Computed values

Ca₂NiIrZn (Imm2) by r2SCAN -> elastic stiffness C11 140 GPa, elastic stiffness C12 39.8 GPa, elastic stiffness C13 82.7 GPa, elastic stiffness C22 115 GPa, elastic stiffness C23 51.0 GPa, elastic stiffness C33 134 GPa
Ti2AuC (P63/mmc) by r2SCAN -> elastic stiffness C11 268 GPa, elastic stiffness C12 142 GPa, elastic stiffness C13 100 GPa, elastic stiffness C33 326 GPa, elastic stiffness C44 55.4 GPa
Ti4V4Mo3 (C2/m) by r2SCAN -> elastic stiffness C11 202 GPa, elastic stiffness C12 135 GPa, elastic stiffness C13 108 GPa, elastic stiffness C22 211 GPa, elastic stiffness C23 115 GPa, elastic stiffness C33 216 GPa
InGa₂Sb₃ (Cc) by r2SCAN+rVV10 and r2SCAN -> elastic stiffness C44 26.7 GPa, elastic stiffness C55 26.3 GPa, elastic stiffness C66 32.4 GPa, elastic stiffness C15 8.5 GPa, elastic stiffness C25 -8.2 GPa, elastic stiffness C35 0.1 GPa
Ge(SO₄)₂ (C2/m) by r2SCAN+rVV10 -> elastic stiffness C46 -2.3 GPa
Ag₂SiTe₃ (Cmc2₁) by r2SCAN+rVV10 and r2SCAN -> elastic stiffness C44 11.5 GPa, elastic stiffness C55 12.8 GPa, elastic stiffness C66 13.4 GPa
ZrNbAg (P4/nmm) by r2SCAN -> elastic stiffness C11 189 GPa, elastic stiffness C12 98.3 GPa, elastic stiffness C13 104 GPa, elastic stiffness C33 176 GPa, elastic stiffness C44 44.2 GPa, elastic stiffness C66 53.0 GPa
Sr₂ZnSbP (P2₁/m) by r2SCAN+rVV10 -> elastic stiffness C44 28.1 GPa, elastic stiffness C55 13.2 GPa, elastic stiffness C66 25.4 GPa, elastic stiffness C15 8.1 GPa, elastic stiffness C25 -1.1 GPa, elastic stiffness C35 0.1 GPa
ScFeSi₂ (Cmce) by r2SCAN -> elastic stiffness C11 297 GPa, elastic stiffness C12 49.0 GPa, elastic stiffness C13 69.3 GPa, elastic stiffness C22 259 GPa, elastic stiffness C23 63.9 GPa, elastic stiffness C33 323 GPa
Ca₃La₃Pt₄ (Amm2) by r2SCAN -> elastic stiffness C11 97.9 GPa, elastic stiffness C12 55.1 GPa, elastic stiffness C13 53.7 GPa, elastic stiffness C22 94.1 GPa, elastic stiffness C23 44.6 GPa, elastic stiffness C33 88.1 GPa
SrMnAl₁₁ (C2/m) by r2SCAN -> elastic stiffness C44 51.5 GPa, elastic stiffness C55 42.4 GPa, elastic stiffness C66 49.5 GPa, elastic stiffness C15 0.1 GPa, elastic stiffness C25 -7.5 GPa, elastic stiffness C35 3.8 GPa
PrRu₃B₂ (P6/mmm) by r2SCAN -> elastic stiffness C11 376 GPa, elastic stiffness C12 171 GPa, elastic stiffness C13 142 GPa, elastic stiffness C33 383 GPa, elastic stiffness C44 105 GPa
CuAs2 (P21/c) by r2SCAN -> elastic stiffness C11 123 GPa, elastic stiffness C12 54.6 GPa, elastic stiffness C13 56.5 GPa, elastic stiffness C22 122 GPa, elastic stiffness C23 55.6 GPa, elastic stiffness C33 109 GPa
Ba₂SnGe₂ (Cmmm) by r2SCAN -> elastic stiffness C44 25.5 GPa, elastic stiffness C55 36.0 GPa, elastic stiffness C66 23.3 GPa
LaMg₄Ag (Pmma) by r2SCAN -> elastic stiffness C11 61.8 GPa, elastic stiffness C12 41.8 GPa, elastic stiffness C13 31.0 GPa, elastic stiffness C22 57.4 GPa, elastic stiffness C23 35.3 GPa, elastic stiffness C33 74.6 GPa
SrCdGe (Pnma) by r2SCAN -> elastic stiffness C44 40.8 GPa, elastic stiffness C55 33.0 GPa, elastic stiffness C66 33.9 GPa
CoO2H (R-3m) by r2SCAN+U -> elastic stiffness C11 395 GPa, elastic stiffness C12 118 GPa, elastic stiffness C13 136 GPa, elastic stiffness C33 579 GPa, elastic stiffness C44 28.5 GPa, elastic stiffness C14 0.3 GPa
La₃IrNSe (P2₁/m) by r2SCAN+rVV10 -> elastic stiffness C44 21.4 GPa, elastic stiffness C55 19.5 GPa, elastic stiffness C66 33.0 GPa, elastic stiffness C15 2.1 GPa, elastic stiffness C25 1.7 GPa, elastic stiffness C35 0.6 GPa
La₅Pd₆ (Cmmm) by r2SCAN -> elastic stiffness C44 14.0 GPa, elastic stiffness C55 25.0 GPa, elastic stiffness C66 16.3 GPa
Sc4Al3 (P6/mmm) by r2SCAN -> elastic stiffness C11 159 GPa, elastic stiffness C12 44.0 GPa, elastic stiffness C13 47.2 GPa, elastic stiffness C33 103 GPa, elastic stiffness C44 44.7 GPa
Y₂AuIn (P4/mmm) by r2SCAN -> elastic stiffness C11 108 GPa, elastic stiffness C12 52.5 GPa, elastic stiffness C13 60.7 GPa, elastic stiffness C33 106 GPa, elastic stiffness C44 41.6 GPa, elastic stiffness C66 40.3 GPa
La₅CuPb₃ (P6₃/mcm) by r2SCAN -> elastic stiffness C11 96.3 GPa, elastic stiffness C12 40.5 GPa, elastic stiffness C13 32.8 GPa, elastic stiffness C33 55.0 GPa, elastic stiffness C44 23.3 GPa
La₅Mg₂ (C2/m) by r2SCAN -> elastic stiffness C11 42.7 GPa, elastic stiffness C12 17.6 GPa, elastic stiffness C13 16.7 GPa, elastic stiffness C22 46.8 GPa, elastic stiffness C23 23.5 GPa, elastic stiffness C33 48.9 GPa
Y₃RuGa₃ (C2/m) by r2SCAN -> elastic stiffness C46 -1.3 GPa